compound	symmetry	functional	remark	total magnetic moment [μB/formula unit]
ErTaO4	P2/c	r²SCAN	4f moments left out	0.00
ScVSe2Te2	P-6m2	LDA	another spin order may be lower	0.63
Ag1 Bi1 Cl2 S1	Cmcm	r²SCAN+rVV10	-	0.00
In1 Se2 Tl1 Y4	P-6m2	r²SCAN	-	0.00